crystal  symmetry  system  theory  remark  result
In2SnSTe2  P3m1  in the In2GeSTe2 lattice  DFT-LDA  -  lowest zone-center optical phonon frequency (negative if imaginary) 70.93 cm^-1
La2Mg3Ru2  C2/m  -  r2SCAN meta-GGA  elastically unstable  C44 0.8 GPa; C55 18.0 GPa; C66 20.0 GPa; C15 -3.1 GPa; C25 -3.1 GPa; C35 -6.0 GPa
Ta2O5 (100) (C2/c) with a ZnTe (110) (F-43m) overlayer  -  -  r2SCAN+rVV10 with HSE06 band edges  -  valence-band offset (ZnTe minus Ta2O5) 3.33 eV; conduction-band offset (ZnTe minus Ta2O5) 0.680 eV
SrMg4AgIn2  R-3m  -  r2SCAN meta-GGA  -  real part of the relative permittivity at 633 nm -15; ε2 at 633 nm 35
double perovskite Ba2CoReO6  -  -  r2SCAN+U  -  phonon free energy at 50 K 53 meV/atom; phonon free energy at 100 K 50 meV/atom; phonon free energy at 200 K 38 meV/atom; phonon free energy at 298 K 17 meV/atom; phonon free energy at 600 K -86 meV/atom; phonon free energy at 1000 K -280 meV/atom
Ti4MnRu3  P4/mmm  neutral point defect V_Mn, under manganese-rich conditions  r2SCAN meta-GGA  -  ΔEf 1.8 eV
LiSr4BiTe3(110) surface  P4/nmm  -  r2SCAN+rVV10  -  surface energy per unit area 0.5 J/m^2
wurtzite BP  -  -  PET-OMat-S (machine-learned potential)  -  lowest zone-center optical phonon frequency (negative if imaginary) 212.7 cm^-1
C16H20N2O2  P1  -  r2SCAN+rVV10  -  mean Bader basin volume V_Bader of C 8.8 Å^3; mean Bader basin volume V_Bader of H 6.6 Å^3; mean Bader basin volume V_Bader of O 17.9 Å^3; mean Bader basin volume V_Bader of N 10.5 Å^3
Ca3MgPd3  Cmcm  -  DFT (PBEsol)  -  formation energy -0.6 eV atom⁻¹
CsTlSe  C2/m  -  DFT (PBEsol)  -  hole effective mass mh* harmonically averaged over directions 1.742 m0; VRH shear modulus G 3.67 GPa; polycrystalline Young's modulus (Hill) 10.21 GPa; polycrystalline Poisson's ratio ν (Hill average) 0.393; longitudinal wave speed cL in a polycrystal 1.895 km/s
Ca3Zn4Si2  C2/m  -  r2SCAN meta-GGA  -  Ca 3d partial density of states at the Fermi level per eV per Ca atom 0.36; Zn 3d partial density of states at the Fermi level per eV per Zn atom 0.005; Si 3p partial density of states at the Fermi level per eV per Si atom 0.19
V3WMo8  Immm  -  r2SCAN meta-GGA  -  unscreened Drude plasma energy 7.00 eV; lowest unscreened intraband plasma energy over electric-field directions 6.87 eV; position of the lowest plasmon resonance 11.10 eV; percentage of solar radiation absorbed by an opaque slab 34 %; fraction of daylight transmitted by a 10-nm-thick film 15 %; hyperbolic bandwidth 0.00 eV
β-Ga2O3  C2/m  S on O's site next to interstitial H  HSE06 hybrid DFT  shallow levels aren't counted  most negative thermodynamically stable charge state 1 e
Ag2SiSe3  P2_1/c  point defect Ag_i, growth conditions most conducive to defect formation  r2SCAN with HSE06 band edges  -  formation energy (charge +1, Fermi level at VBM) -0.43 eV; formation energy (charge 0, Fermi level at VBM) 1.23 eV; formation energy (charge -1, Fermi level at VBM) 3.66 eV
Sc8GaAl2  Immm  -  r2SCAN meta-GGA  -  number of electrons in occupied 3d states per Sc atom 1.9; scandium 3d band centre (filled states only, Fermi level at zero) -1.12 eV; number of electrons in occupied 4s states per Ga atom 1.3; gallium 4s band centre (filled states only, Fermi level at zero) -6.42 eV; number of electrons in occupied 4p states per Ga atom 2.9; gallium 4p band centre (filled states only, Fermi level at zero) -1.91 eV
BaPdS2 (010) (Cmcm)/LaSF (001) (P4/nmm)  -  -  r2SCAN+rVV10  -  work of separation 0.40 J/m^2; shortest nearest-neighbor distance across the interface 3.13 Å; interface dipole -1.16 eV
In2S3  Cc  -  r2SCAN+rVV10 and r2SCAN  -  frequency ω of the strongest infrared-active mode 271 cm^-1; intensity of the strongest IR band 360 km/mol; total intensity of the IR-active modes 1505 km/mol; maximum polar LO phonon wavenumber 376 cm^-1
WP  I4_1md  -  r2SCAN meta-GGA  -  formation energy -0.4 eV atom⁻¹
Pd (100) (Fm-3m)/MgSiAs2 (110) (I-42d)  -  -  r2SCAN+rVV10  -  shortest nearest-neighbor distance across the interface 2.30 Å; interface dipole 0.77 eV
C2H7AgN6O  P2_1/c  -  r2SCAN+rVV10  -  C46 6.0 GPa
Ti3W  Cmcm  -  PBEsol+SOC  -  ħω_max 33 meV
BaZnF4  Cmc21  O on F's site, site 4a at 0 0.47 0.36  r2SCAN with HSE06 band edges  -  emission linewidth at 300 K for electron capture by the 0 charge state 0.75 eV
Zn3P2S8  P-3m1  -  r2SCAN meta-GGA  -  ⟨q_Bader⟩(Zn) 1.05 e; ⟨q_Bader⟩(P) 1.52 e; ⟨q_Bader⟩(S) -0.77 e
φ-AgIn2(101) surface  I4/mcm  In-terminated, with Ag beneath  r2SCAN meta-GGA  -  vacuum work function 4.2 eV
YSnSi  Cmcm  -  r2SCAN meta-GGA  -  number of electrons in occupied 4d states per Y atom 2.2; yttrium 4d band centre (filled states only, Fermi level at zero) -2.20 eV; number of electrons in occupied 5s states per Sn atom 1.4; tin 5s band centre (filled states only, Fermi level at zero) -7.25 eV; number of electrons in occupied 5p states per Sn atom 2.7; tin 5p band centre (filled states only, Fermi level at zero) -2.77 eV
Al2Se5  I4/m  ε_[100] = -1%, uniaxial  r2SCAN meta-GGA  -  lowest zone-center optical phonon frequency (negative if imaginary) 93.45 cm^-1; ⟨ε∞⟩ 8.295; mean long-wavelength refractive index 2.880
Y3Cu2Ga(0001) surface  P-3m1  -  r2SCAN meta-GGA  -  vacuum work function 3.0 eV
YZr2Zn2  Cmcm  -  r2SCAN meta-GGA  -  CIE 1976 lightness 79; a* value -2; CIE b* 0.00; C*ab 2
B3O3N  Pmc2_1  -  r2SCAN meta-GGA  -  G 211 GPa; Young's modulus of elasticity 494 GPa
Pnma CaZrO3(001) on F-43m YPtSb(110)  -  -  r2SCAN+rVV10  -  work of separation 1.11 J/m^2; shortest nearest-neighbor distance across the interface 2.13 Å; interface dipole -0.68 eV
BiGaO3  R3c  (0001) surface  r2SCAN meta-GGA  -  surface energy per unit area 1.0 J/m^2